Computed values

Q: What does HSE06 give for the manganese iron sulfide Mn3FeS6 [P1, no. 1]?
A: The computed smallest direct band-gap energy E_g,dir is 2.07 eV.

Task: estimate the HSE06 result for Li2SrSiTe4 [I-42m, no. 121].
Answer: computed smallest direct band-gap energy E_g,dir 1.26 eV, computed band-gap energy (incl. SOC) 1.23 eV and computed direct band gap with SOC 1.23 eV